First-principles data

* NaOsOCl4 [C2/m, no. 12]: r2SCAN+rVV10 cell volume 291.1 Å³, number of atoms in the cell 14, volume per atom 20.79 Å³
* AlHfVO6 (aluminum hafnium vanadium oxide) [P212121, no. 19]: r2SCAN unit-cell volume (36 atoms) 353.5 Å³
* LiAuSb (lithium gold antimonide) [P4/nmm, no. 129]: r2SCAN+D3(BJ) unit cell volume 130.8 Å³, number of atoms in the cell 6, volume per atom 21.79 Å³
* ordered Sn0.4Si0.6 [Imm2, no. 44]: PBEsol unit cell volume (20 atoms) 505.1 Å³
* Ga3Sc2AlN6 (gallium scandium aluminum nitride) [P31m, no. 157]: MACE-MPA-0 (machine-learned potential) cell volume 148.3 Å³, number of atoms in the cell 12
* Ga2Al4AsSb5 [P3m1, no. 156]: r2SCAN+SOC cell volume V (12 atoms) 337.4 Å³
* Na4WO5 (sodium tungsten oxide) [I4, no. 79]: PBE volume of the conventional unit cell (20 atoms) 265.2 Å³, volume per atom 13.26 Å³
* Pb5HgSe3Te3 [P3m1, no. 156]: r2SCAN unit cell volume 374.8 Å³, number of atoms in the cell 12, volume per atom 31.24 Å³
* SrCu2Si2 (strontium copper silicide) [I4/mmm, no. 139]: PBEsol volume of the conventional unit cell 168.8 Å³, number of atoms in the cell 10, volume per atom 16.88 Å³
* Pt-Ag-Sn compound PtAg2Sn4 [C2/m, no. 12]: PBEsol conventional cell volume 306.2 Å³, number of atoms in the cell 14, volume per atom 21.87 Å³
* Mg-La-In-Pb compound Mg2La12InPb [P1, no. 1]: PW91 volume of the unit cell 545.2 Å³, number of formula units Z 1
* MgZn3Te4 (magnesium zinc telluride) [Cm, no. 8]: MACE-MPA-0 (machine-learned potential) cell volume 498.0 Å³, number of formula units Z 2